| Compound | Space group | Functional | Result |
|---|---|---|---|
| geikielite (magnesium titanate) | R-3 | MACE-MPA-0 (machine-learned potential) | volume of the unit cell (hexagonal axes) 319.1 Å³; number of formula units Z 6 |
| AlWTiHf2N5 | Imm2 | GGA-PBEsol | unit cell volume (Z = 2) 202.3 Å³ |
| TaNS | P21/c | MACE-MPA-0 (machine-learned potential) | volume of the conventional unit cell (Z = 4) 168.4 Å³; volume per atom 14.03 Å³ |
| LuCuSi | P63/mmc | r²SCAN | cell volume 104.2 Å³; number of atoms in the cell 6; volume per atom 17.36 Å³ |
| rubidium chromium oxide (Rb4Cr2O5) | Cm | PBE+U | volume of the conventional unit cell 538.3 Å³; number of formula units Z 2 |
| SnGe2Te3 | P1 | GGA-PBE | unit cell volume 179.8 Å³; number of formula units Z 1; volume per atom 29.96 Å³ |
| intermetallic HfPdAgZn | F-43m | GGA-PBEsol | volume of the unit cell (Z = 4) 261.6 Å³; volume per atom 16.35 Å³ |
| indium aluminum tin selenide (In2AlSnSe6) | C2/c | r2SCAN+rVV10 | volume of the conventional unit cell 1091 Å³; number of atoms in the cell 40; volume per atom 27.28 Å³ |
| gold aluminum oxide (AuAlO2) | P3m1 | MACE-MPA-0 (machine-learned potential) | unit cell volume (4 atoms) 54.48 Å³; volume per atom 13.62 Å³ |
| molybdenum nitride (Mo4N3) | I4/mmm | GGA-PBEsol | cell volume (14 atoms) 150.5 Å³ |
| Al4SnGeSb4 | R3m | r2SCAN+rVV10 | volume of the unit cell (hexagonal axes) 873.9 Å³; number of atoms in the cell 30; volume per atom 29.13 Å³ |
| bismuth iron scandium oxide (BiFe2ScO6) | R3 | r2SCAN+U | unit cell volume (hexagonal axes, 30 atoms) 350.1 Å³ |
| Ca2Cu3AgGe4 | P-4m2 | r²SCAN | cell volume V (Z = 1) 180.1 Å³ |
| magnesium telluride | Pmmn | GGA-PBEsol | unit-cell volume (12 atoms) 429.9 Å³; volume per atom 35.83 Å³ |
| C10H10Br2O2 | Cc | PET-OMAD-S+D3(BJ) (machine-learned potential) | volume of the unit cell (Z = 4) 1017 Å³; volume per atom 10.60 Å³ |
| intermetallic Li5Cd2In2Bi5 | C2/m | r2SCAN+rVV10 | volume of the conventional unit cell (28 atoms) 780.4 Å³; volume per atom 27.87 Å³ |
| intermetallic Au7Pt2 | P-31m | r²SCAN | cell volume 152.6 Å³; number of atoms in the cell 9 |
| zirconium ruthenium silicide (Zr3RuSi3) | C2/m | GGA-PBEsol | volume of the conventional unit cell 471.4 Å³; number of formula units Z 4; volume per atom 16.84 Å³ |
| Sc2AlN3 | I4/mmm | PET-OMAD-S (machine-learned potential) | volume of the conventional unit cell (Z = 2) 123.9 Å³ |
| intermetallic Zr6GaAl | P-6m2 | r²SCAN | cell volume 166.8 Å³; number of formula units Z 1 |
| Zr5Ge3Te | Cmcm | r²SCAN | unit cell volume 712.1 Å³; number of atoms in the cell 36; volume per atom 19.78 Å³ |
| inverse spinel manganese ferrite | P4_122 | r2SCAN+U | conventional cell volume 306.9 Å³; number of formula units Z 4 |
| Si2SeS3 | P-3m1 | PET-OMat-S+D3(BJ) (machine-learned potential) | cell volume V (12 atoms) 227.4 Å³ |
| tantalum titanium molybdenum silicide (Ta2TiMoSi4) | Pmm2 | HISS | conventional cell volume 120.1 Å³; number of atoms in the cell 8 |